Calculated properties

r²SCAN+rVV10 predicts that thallium strontium protactinium sulfide (Tl₃Sr₂PaS₆) (C2/m) has a unit-cell volume (Z = 2) of 672.7 Å³. r²SCAN+U gives silver copper manganese oxide (Ag₂CuMnO₄) (C2/m) a unit-cell volume of 193.4 Å³ and a number of atoms in the cell of 16. DFT-HSE06 predicts that Ba₂LaAu intermetallic (P4/mmm) has a unit-cell volume of 166.1 Å³ and a number of atoms in the cell of 4. rev-vdW-DF2 predicts that thorium tin telluride (ThSnTe₄) (Cmc2₁) has a unit-cell volume (24 atoms) of 844.6 Å³. MACE-MPA-0 (machine-learned potential) predicts that BaBrO₆Rh (P312) has a unit-cell volume (Z = 1) of 143.7 Å³ and a volume per atom of 15.97 Å³. PET-OMat-S (machine-learned potential) predicts that niobium carbide (Nb₃C) (Cmcm) has a unit-cell volume (Z = 4) of 235.0 Å³. HISS gives Zr3Ga (Pm-3m) a unit-cell volume (4 atoms) of 82.21 Å³ and a volume per atom of 20.55 Å³. DFT-PBE predicts that lithium lead nitride (LiPbN) (P4₂/mmc) has a unit-cell volume of 105.6 Å³ and a number of formula units Z of 2. DFT-PBE predicts that KMn3O6 (Cmcm) has a unit-cell volume (Z = 4) of 582.0 Å³. DFT-PBEsol gives lanthanum magnesium tin oxide (La₂MgSnO₆) (P4/mmm) a unit-cell volume (Z = 1) of 126.4 Å³ and a volume per atom of 12.64 Å³. DFT-HSE06 gives potassium sodium bismuth oxide (KNa₂BiO₄) (I-42m) a unit-cell volume (Z = 2) of 277.5 Å³. PET-OMat-S (machine-learned potential) predicts that GeSiV (P4/nmm) has a unit-cell volume of 83.58 Å³ and a number of atoms in the cell of 6. EAM (force field) predicts that nickel trialuminide (NiAl₃) (C2/m) has a unit-cell volume of 110.9 Å³, a number of formula units Z of 2 and a volume per atom of 13.86 Å³. DFT-r2SCAN gives aluminum vanadium oxide (Al₂V₂O₇) (C2/c) a unit-cell volume of 499.7 Å³ and a number of atoms in the cell of 44. DFT-r2SCAN gives FeCo₃Ni₃ intermetallic (P6₃/m) a unit-cell volume of 150.1 Å³ and a number of atoms in the cell of 14. PET-OMat-S (machine-learned potential) gives strontium fluoride (SrF₂) (Pnma) a unit-cell volume (Z = 4) of 184.8 Å³.